Computed values

| Formula | Space group | Theory | Remark | Result |
|---|---|---|---|---|
| GeCSe4 | C2 | PBE | - | volume of the conventional unit cell 651.4 Å³; number of atoms in the cell 24; volume per atom 27.14 Å³ |
| La3Al2 | P4/mbm | r2SCAN | - | volume of the conventional unit cell 315.6 Å³; number of formula units Z 2 |
| V3Cr4Si | Pmmm | r2SCAN | - | volume of the conventional unit cell (Z = 1) 95.91 Å³ |
| B2 NiAl | Pm-3m | vdW-DF-cx | - | volume of the conventional unit cell 23.64 Å³; number of formula units Z 1; volume per atom 11.82 Å³ |
| Ag2Ga2S3Te | C2 | PET-OMat-S (machine-learned potential) | - | volume of the conventional unit cell (16 atoms) 388.2 Å³ |
| SnPb3Se4 | Pm-3m | MACE-MPA-0 (machine-learned potential) | - | volume of the conventional unit cell 236.8 Å³; number of atoms in the cell 8; volume per atom 29.60 Å³ |
| Tm2BeSiO6 | P2_1/c | PBE | - | volume of the conventional unit cell (Z = 2) 188.6 Å³ |
| NaBC | P-6m2 | r2SCAN | - | volume of the conventional unit cell 28.45 Å³; number of atoms in the cell 3; volume per atom 9.483 Å³ |
| GdFe3 | R-3m | PBEsol | - | volume of the conventional unit cell (hexagonal axes) 511.9 Å³; number of formula units Z 9; volume per atom 14.22 Å³ |
| PtAg | Pm-3m | SCAN | - | volume of the conventional unit cell (2 atoms) 31.85 Å³ |
| Mn2Fe3Ga3 | C2/m | r2SCAN | - | volume of the conventional unit cell (16 atoms) 209.4 Å³; volume per atom 13.09 Å³ |
| FeCoNi2 | Pmma | EAM (force field) | - | volume of the conventional unit cell 89.21 Å³; number of formula units Z 2 |
| Pb7HfSn8Te16 | C2/m | r2SCAN+rVV10 | - | volume of the conventional unit cell 2075 Å³; number of formula units Z 2; volume per atom 32.42 Å³ |
| Zn2SnSiN4 | I-4 | PET-MAD-S 1.6 (machine-learned potential) | - | volume of the conventional unit cell 188.4 Å³; number of formula units Z 2; volume per atom 11.77 Å³ |
| HgZnSSe | P63mc | HSE06 | - | volume of the conventional unit cell 196.4 Å³; number of formula units Z 2 |
| fluorite-type AuIn2 | - | PBEsol | - | volume of the conventional unit cell (12 atoms) 278.9 Å³ |
| Bi4TaO8Cl | P4/mmm | r2SCAN | - | volume of the conventional unit cell (Z = 1) 211.7 Å³; volume per atom 15.12 Å³ |
| olivine LiFePO4 | - | r2SCANh | - | volume of the conventional unit cell 286.7 Å³; number of atoms in the cell 28 |
| SnGe3S4 | C2/m | r2SCAN | - | volume of the conventional unit cell 338.6 Å³; number of formula units Z 2; volume per atom 21.16 Å³ |
| AlHfO2(BO3) | P-1 | r2SCAN | - | volume of the conventional unit cell (Z = 10) 773.6 Å³; volume per atom 9.670 Å³ |
| Lu2BiPO6 | R3m | r2SCAN | doubtful: two programs disagree under PBEsol | volume of the conventional unit cell (hexagonal axes, Z = 3) 496.1 Å³; volume per atom 16.54 Å³ |
| verbeekite (PdSe2) | - | r2SCAN+rVV10 | - | volume of the conventional unit cell 245.2 Å³; number of atoms in the cell 12 |
| wurtzite GaAs | P6_3mc | GFN1-xTB (tight binding) | - | volume of the conventional unit cell (Z = 2) 96.31 Å³; volume per atom 24.08 Å³ |
| C16H10CoN12 | C2/m | r2SCAN+rVV10 | - | volume of the conventional unit cell (78 atoms) 870.5 Å³ |
| CaMgPd2Ga2 | P-3m1 | MS2 | - | volume of the conventional unit cell 113.4 Å³; number of formula units Z 1 |
| Hf3SSe5 | Cm | rev-vdW-DF2 | - | volume of the conventional unit cell 439.3 Å³; number of formula units Z 2; volume per atom 24.41 Å³ |
| GaSnS3 | P-3m1 | HSE06+D3 | - | volume of the conventional unit cell 214.2 Å³; number of formula units Z 2 |
| AgPdBr4 | C2/c | r2SCAN+rVV10 | - | volume of the conventional unit cell 619.0 Å³; number of atoms in the cell 24 |
| Pd7InBi2As2 | C2/m | r2SCAN | - | volume of the conventional unit cell 462.2 Å³; number of atoms in the cell 24; volume per atom 19.26 Å³ |
| wurtzite InAs | P6_3mc | PET-MAD-S 1.6+D3(BJ) (machine-learned potential) | - | volume of the conventional unit cell 112.0 Å³; number of formula units Z 2 |
| BaTiO3 | Amm2 | r2SCAN | - | volume of the conventional unit cell (Z = 2) 129.8 Å³ |
| Ba3ZrSn2O9 | P-3m1 | SevenNet-l3i5 (machine-learned potential) | - | volume of the conventional unit cell 223.4 Å³; number of atoms in the cell 15 |